Calculated properties

copper ferrite (CuFe2O4) [Fd-3m, No. 227] by GGA-PBEsol → net magnetic moment 3.00 μB per formula unit
L11 CoPt by SCAN → net magnetic moment 2.19 μB per formula unit
Sc2TiGeC2 [P6_3/mmc, No. 194] by r²SCAN → net magnetic moment 0.00 μB per formula unit
Hf5B2 [C2/c, No. 15] by r²SCAN → net magnetic moment 0.00 μB per formula unit
Rb2VCS [P-6m2, No. 187] by r²SCAN (remark: another spin order may be lower) → net magnetic moment 1.56 μB per formula unit
LiCuTe [P4/nmm] by r²SCAN → net magnetic moment 0.00 μB per formula unit
NbFeSi [Pnma] by r²SCAN → net magnetic moment 0.00 μB per formula unit
Nb4Hg [R-3m] by r²SCAN → net magnetic moment 0.00 μB per formula unit
Cs2NaCaF5 [Pmmm, No. 47] by r²SCAN → net magnetic moment 0.00 μB per formula unit
Li2Fe3NbO8 [R-3m] by revTPSS (remark: not the ground state) → net magnetic moment 14.74 μB per formula unit
Ba4Rh6O19 [I23, No. 197] by r²SCAN (remark: the magnetic order is undecided) → net magnetic moment 12.00 μB per formula unit
BaMn3Ni4O12 [Im-3, No. 204] by PBE+U (remark: another spin order may be lower) → net magnetic moment 15.0 μB per formula unit
TiMo2C2 [C2/c] by r²SCAN → net magnetic moment 0.00 μB per formula unit
PuBi [Fm-3m] by GGA-PBEsol (remark: not the ground state) → net magnetic moment 5.06 μB per formula unit
BaPd2As2 [P4/mmm] by r²SCAN+rVV10 → net magnetic moment 0.00 μB per formula unit
LiCuMgSnS4 [Pc, No. 7] by r²SCAN → net magnetic moment 0.00 μB per formula unit
Mg3HgTe4 [P-43m, No. 215] by r²SCAN+rVV10 → net magnetic moment 0.00 μB per formula unit
SrHgB2O5 [P-1, No. 2] by r²SCAN → net magnetic moment 0.00 μB per formula unit
GdIr2Si2 [I4/mmm, No. 139] by mBEEF → net magnetic moment 0.00 μB per formula unit
RaPd2Cd2 [I4/mmm, No. 139] by r²SCAN → net magnetic moment 0.00 μB per formula unit
Ti25Pd27Sn26 [R3] by r²SCAN (remark: the magnetic order is undecided) → net magnetic moment 0.73 μB per formula unit
SrNiF4 [Cmcm, No. 63] by r²SCAN (remark: other calculations of this phase find no net moment) → net magnetic moment 2.00 μB per formula unit
Ni2ZrO5 [Cmcm, No. 63] by r²SCAN+U → net magnetic moment 2.0 μB per formula unit
Ti8C7N [Fm-3m, No. 225] by r²SCAN → net magnetic moment 0.00 μB per formula unit
Ni3Sb [Cmcm, No. 63] by r²SCAN (remark: the magnetic order is undecided) → net magnetic moment 0.75 μB per formula unit
β-LiPb by r²SCAN → net magnetic moment 0.00 μB per formula unit
Ac2RhSiAs [P4/nmm, No. 129] by r²SCAN → net magnetic moment 0.1 μB per formula unit
fcc chromium dihydride by r²SCAN (remark: not the ground state) → net magnetic moment 3.01 μB per formula unit
Zn3Be8GaTe12 [P1, No. 1] by r²SCANh → net magnetic moment 0.00 μB per formula unit
Ba2CePuO6 [Fm-3m, No. 225] by AM05+U (remark: another spin order may be lower) → net magnetic moment 4.0 μB per formula unit
KBeH3 [C2/m, No. 12] by HSE06 → net magnetic moment 0.00 μB per formula unit
CsNiZrF7 [Cmcm, No. 63] by r²SCAN (remark: another spin order may be lower) → net magnetic moment 2.0 μB per formula unit